Calculated properties

Ta5W3C8 (R-3m) by r²SCAN => volume of the conventional unit cell (hexagonal axes) 519.3 Å³, number of formula units Z 3